formula  space group  system  functional  result
cubic TiNi4GeO8  No. 216  at 300 K  r²SCAN+U  median mean free path of heat-carrying phonons 130 nm; thermal-conductivity-weighted median phonon group velocity 3.7 km/s; median τ of heat-carrying phonons 31 ps
tetragonal Cd4CaO5  No. 87  -  HSE06  calculated energy band gap 1.63 eV